First-principles data

r2SCAN+U predicts that LiAc2FeO6 [Fm-3m] has a volume of 11.8 Å³ per atom. r2SCAN meta-GGA predicts that GeIr2O6 [C2] (no spin) has a volume of 10.5 Å³ per atom.